{"compound": "amorphous Zr2Al2O7", "system": "interstitial Li, mean over sites", "method": "HSE06", "remark": "this method missed its lab check; a learned potential made the glass; only 2 of 6 sites gave a value", "vertical charge transition level above the VBM, charge 0 to +1 [eV]": 3.57, "vertical (Franck–Condon) 0 → +1 transition level below the CBM [eV]": 1.92}
{"compound": "a-O0.6Y0.4", "system": "W_Y, mean over sites", "method": "HSE06", "remark": "this method missed its lab check; a learned potential made the glass", "vertical charge transition level above the VBM, charge +3 to +2 [eV]": 4.02, "vertical (Franck–Condon) +3 → +2 transition level below the CBM [eV]": 1.14, "vertical charge transition level above the VBM, charge +2 to +3 [eV]": 1.47, "vertical (Franck–Condon) +2 → +3 transition level below the CBM [eV]": 3.68, "vertical charge transition level above the VBM, charge +2 to +1 [eV]": 4.63, "vertical (Franck–Condon) +2 → +1 transition level below the CBM [eV]": 0.53}
{"compound": "a-O0.6La0.4", "system": "Ti_i, mean over sites", "method": "HSE06", "remark": "this method missed its lab check; a learned potential made the glass; only 1 of 5 sites gave a value", "vertical charge transition level above the VBM, charge +4 to +3 [eV]": 4.52, "vertical (Franck–Condon) +4 → +3 transition level below the CBM [eV]": 0.30, "vertical charge transition level above the VBM, charge 0 to +1 [eV]": 3.58, "vertical (Franck–Condon) 0 → +1 transition level below the CBM [eV]": 1.35}
{"compound": "amorphous Si2N2O", "system": "interstitial Ag, mean over sites", "method": "HSE06", "remark": "this method missed its lab check in oxides; a learned potential made the glass; only 3 of 6 sites gave a value", "vertical charge transition level above the VBM, charge +1 to 0 [eV]": 3.73, "vertical (Franck–Condon) +1 → 0 transition level below the CBM [eV]": 0.79}
{"compound": "a-O0.625Al0.25Si0.125", "system": "In_Al, mean over sites", "method": "HSE06", "remark": "this method missed its lab check; a learned potential made the glass; HSE06 spreads holes too much in silica; often inside a band", "vertical charge transition level above the VBM, charge -1 to -2 [eV]": 5.95, "vertical (Franck–Condon) -1 → -2 transition level below the CBM [eV]": -0.21}